Nb12Zn3Al (Pmmm, #47) by DFT (r2SCAN) → ΔHf -0.07 eV/atom
Y2Ni4Ga3Ge (P-4m2) by DFT (r2SCAN) → Vzz at the Y nucleus 2.68 ×10²¹ V/m², ηQ(Y) 0.56, Vzz at the Ge nucleus -5.42 ×10²¹ V/m², ηQ(Ge) 0.00, Ge quadrupolar coupling magnitude 25.7 MHz, highest pure quadrupole resonance frequency of germanium 4.28 MHz
LaCe2CuN4 (Cmcm, #63) by DFT (r2SCAN) → Vzz at the La nucleus 9.42 ×10²¹ V/m², ηQ(La) 0.14, La quadrupolar coupling magnitude 46.9 MHz, highest pure quadrupole resonance frequency of lanthanum 10.0 MHz, Vzz at the Ce nucleus 10.3 ×10²¹ V/m², ηQ(Ce) 0.28
ZnBe3Se4 (I-42m), Li on Be's site by the study of a defect (r2SCAN+rVV10, against HSE06's band edges, with one trapped carrier's self-interaction removed) → defect formation energy at mid-gap under the most favorable growth conditions -0.04 eV
epsilon-iron monosilicide (P213, #198), As at infinite dilution by DFT (r2SCAN) (remark: it replaces Si; with a chemical potential of -0.4 eV for the replaced atom) → solution energy relative to the elemental solute 0.75 eV
ordered In0.75Al0.25Sb0.25P0.75 (Pmm2, #25) by PET-OMAD-S (machine-learned potential) (remark: without LO-TO splitting) → top zone-centre optical mode 390 1/cm
cubic hafnium pyrovanadate (Pa-3, #205), N substituting for O, site 4b at 0.5 0.5 0.5, in the growth that favours it most by r2SCAN with HSE06 band edges → E_f(q = +1, EF = E_VBM) 2.47 eV, E_f(q = 0, EF = E_VBM) 3.89 eV, E_f(q = -1, EF = E_VBM) 5.76 eV
Fe2Co (P-3m1, #164), -1.5% biaxial strain in the (0001) plane by DFT-PBEsol → electronic density of states near the Fermi level (within about 0.2 eV) 0.495 states/eV per atom, spin polarization P close to the Fermi level -4.89 %, largest atomic spin magnetic moment 2.677 μ_B, total energy per atom referenced to zero strain 7.729 meV atom⁻¹, avg. in-plane stress (+ = tension) -7.553 GPa
ScZr2Co3 (P4/mmm, #123) by DFT (r2SCAN) → 400–700 nm absorption cross section per volume of a sphere in water in the small-particle limit 10 μm²/μm³, 700–1350 nm absorption cross section per volume of a sphere in water in the small-particle limit 7.4 μm²/μm³
Pd2Cu2Ag3 (Cmmm) by DFT (r2SCAN) → Cu quadrupolar coupling magnitude 7.53 MHz, highest pure quadrupole resonance frequency of copper 3.77 MHz
C20H36Sn2 (P-1, #2) by r2SCAN+rVV10 → energy above the ground-state hull 126 meV atom⁻¹, cohesive energy of the solid 4.30 eV/atom, calculated density 1.70 g cm⁻³, formation energy per atom including spin-orbit coupling -0.074 eV/atom
Al0.9375Ga0.0625P0.0625Sb0.9375/MgS0.4375Se0.0625Te0.5, strained to AlSb (110) by HSE06 + spin-orbit coupling (remark: this method failed a lab check: barrier for electrons) → conduction-band offset (MgS0.4375Se0.0625Te0.5 minus Al0.9375Ga0.0625P0.0625Sb0.9375) -0.249 eV
Pb2O(CO3) (P212121), holes by HSE06 + spin-orbit coupling → thermoelectric power at 900 K and a carrier density of 1e+18 cm⁻³ 767 μV/K, thermoelectric power at 900 K and a carrier density of 1e+19 cm⁻³ 568 μV/K, thermoelectric power at 900 K and a carrier density of 1e+20 cm⁻³ 370 μV/K, thermoelectric power at 900 K and a carrier density of 1e+21 cm⁻³ 175 μV/K
Ba2MgF6 (I4/mmm, #139) by PBEsol+D3 → lowest Γ-point phonon frequency excluding acoustic modes (imaginary reported as negative) 80.01 1/cm
Mg3Nb2 (R-3m, #166) by DFT-PBEsol → electronic density of states near the Fermi level (within about 0.2 eV) 0.776 states/eV per atom
V3WRe5Al (I4/mmm, #139) by DFT (r2SCAN) → bulk modulus B0 302 GPa
KGaAl2Br8 (R-3, #148) by r2SCAN+rVV10 → VB1–VB2 splitting 0.62 eV
Rb2Li2TiSe4 (P42/mcm, #132) by r2SCAN+rVV10 → hole effective mass in the ab plane 1.2 m_0, mh* (∥ c) 0.80 m_0
IrPtB (P21/m, #11) by DFT (r2SCAN) → average Bader volume of Ir 16.0 Å^3, average Bader volume of Pt 16.6 Å^3, average Bader volume of B 5.7 Å^3
BaIn2O4 (P21/m, #11), +1.6% biaxial strain in the (100) plane, other dimensions held by DFT-PBEsol → electron effective mass m* 0.32 m_0
Na3Fe2CoAs3 (Pmmn, #59) by DFT (r2SCAN) → ΔHf -0.39 eV/atom
SrMg5Bi4 (P-3m1) by r2SCAN+rVV10 → NN Mg–Bi separation 2.90 angstrom, NN Sr–Bi separation 3.40 angstrom
KFeCr2O8 (C2/m, #12) by r2SCAN+U → Néel transition temperature 12 K, magnetic ordering temperature in the mean-field approximation 25 K, Weiss temperature -29 K, magnon bandwidth W 2.8 meV, max. magnon speed 1.9 km/s, minimum spin-wave velocity 0.19 km/s
Ca9Sn3O2 (P-3m1, #164) by derived from AMSET without the carriers' screening of phonons (r2SCAN's bands fitted to HSE06's, with spin-orbit coupling), and from the phonons' Boltzmann equation (r2SCAN) → dimensionless figure of merit at 600 K, optimized over hole concentration, with the phonon thermal conductivity scaled from 300 K 0.23